DFT results

HfNbCSn [P6$_{3}$mc] by r2SCAN meta-GGA -> cell volume V 131.8 Å³, number of formula units Z 2
Li(H2SO4)3(HSO4) [P1] by r2SCAN+rVV10 -> cell volume V 280.6 Å³, number of formula units Z 1
magnesium gallium nitride (Mg$_{6}$Ga$_{2}$N) [Fm$\bar{3}$m] by DFT (PBEsol) -> cell volume V (36 atoms) 629.6 Å³
AuNi [Pm-3m] by EAM (force field) -> cell volume V 27.82 Å³, number of formula units Z 1
hcp platinum [P6$_{3}$/mmc] by DFT (PBEsol) -> cell volume V (2 atoms) 30.14 Å³
intermetallic CaPdPb [P$\bar{6}$2m] by r2SCAN meta-GGA -> cell volume V (Z = 3) 209.1 Å³, volume per atom 23.23 Å³
barium copper oxide (BaCu$_{2}$O$_{2}$) [I4$_{1}$/amd] by r2SCAN+rVV10 -> cell volume V (20 atoms) 323.8 Å³
PaVI6 [P-31m] by r2SCAN+U+rVV10 -> cell volume V 326.6 Å³, number of formula units Z 1, volume per atom 40.83 Å³
intermetallic TiFe$_{2}$Zn$_{20}$ [Fd$\bar{3}$m] by DFT (PBEsol) -> cell volume V (Z = 8) 2515 Å³
intermetallic Ta$_{3}$Mo$_{2}$Os [Cmmm] by r2SCAN meta-GGA -> cell volume V 196.4 Å³, number of formula units Z 2
Gd3O4F [R-3m] by r2SCAN meta-GGA -> cell volume V (hexagonal axes, Z = 6) 673.0 Å³
BiLi2RbCl6 [No. 148] by r2SCAN meta-GGA -> cell volume V (hexagonal axes, Z = 3) 899.7 Å³
tin bismuth telluride (SnBiTe$_{3}$) [P2$_{1}$/m] by rev-vdW-DF2 -> cell volume V 332.2 Å³, number of atoms in the cell 10, volume per atom 33.22 Å³
Cu$_{2}$GeCl$_{6}$ [R$\bar{3}$] by r2SCAN+D3(BJ) -> cell volume V (hexagonal axes) 569.2 Å³, number of formula units Z 3
Sc$_{3}$Se$_{3}$S [Amm2] by r2SCAN+rVV10 -> cell volume V (Z = 2) 302.7 Å³
strontium gold arsenide (Sr$_{2}$AuAs) [Fm$\bar{3}$m] by HSE06 hybrid DFT -> cell volume V (16 atoms) 445.7 Å³, volume per atom 27.86 Å³
zinc-blende BeS [F-43m] by AFQMC -> cell volume V 114.7 Å³, number of formula units Z 4, volume per atom 14.34 Å³
lanthanum nickel selenide (La$_{2}$NiSe$_{4}$) [Fmmm] by HSE06 hybrid DFT -> cell volume V 694.1 Å³, number of formula units Z 4, volume per atom 24.79 Å³
LiVOS [R3m] by DFT (PBEsol) -> cell volume V (hexagonal axes, 12 atoms) 132.0 Å³
Hf$_{4}$Si$_{2}$CP [P$\bar{3}$m1] by HSE06 hybrid DFT -> cell volume V 134.7 Å³, number of atoms in the cell 8
SrRuOF$_{4}$ [C2/c] by r2SCAN meta-GGA -> cell volume V (28 atoms) 440.2 Å³
rhombohedral barium titanate by r2SCAN meta-GGA -> cell volume V (hexagonal axes) 195.4 Å³, number of formula units Z 3
PoS [Cccm] by r2SCAN+rVV10 -> cell volume V 229.6 Å³, number of atoms in the cell 8
intermetallic TiFe [Pm$\bar{3}$m] by r2SCANh -> cell volume V (2 atoms) 28.34 Å³
TaAl2 [P6422] by DFT (PBEsol) -> cell volume V (9 atoms) 148.4 Å³, volume per atom 16.49 Å³
cubic niobium nitride by DFT (PBEsol) -> cell volume V (Z = 4) 84.16 Å³
intermetallic CoNi [R$\bar{3}$m] by r2SCAN meta-GGA -> cell volume V (hexagonal axes) 63.60 Å³, number of formula units Z 3, volume per atom 10.60 Å³
intermetallic NbAuPd [Cmme] by SevenNet-0 (machine-learned potential) -> cell volume V (12 atoms) 208.1 Å³
intermetallic Pd$_{2}$Ag$_{5}$Au$_{2}$ [P$\bar{1}$] by r2SCAN meta-GGA -> cell volume V (9 atoms) 150.4 Å³
scandium titanium molybdenum carbide (ScTiMo$_{2}$C$_{4}$) [P$\bar{3}$m1] by DFT (PBEsol) -> cell volume V (8 atoms) 82.72 Å³
intermetallic Lu$_{2}$YCu [P4/mmm] by DFT (PBEsol) -> cell volume V 95.84 Å³, number of formula units Z 1
L10 PtFe [P4/mmm] by DFT (PBEsol) -> cell volume V (Z = 1) 27.14 Å³